First-principles data

Ta2AlC(0001) (P63/mmc) on top of SrZrO3(110) (Pm-3m)
functional: r²SCAN+rVV10
remark: this method failed a lab check: work of separation
work of separation: 2.24 J/m²